Computed values

## Pb2Se5 (P1)
r2SCAN+rVV10 and r2SCAN results
remark: signs depend on the cell's orientation
piezoelectric coefficient d21: -0.8 pC/N
piezoelectric coefficient d22: -17.8 pC/N
piezoelectric coefficient d23: -13.5 pC/N
piezoelectric coefficient d24: 5.2 pC/N
piezoelectric coefficient d25: -0.8 pC/N
piezoelectric coefficient d26: 17.4 pC/N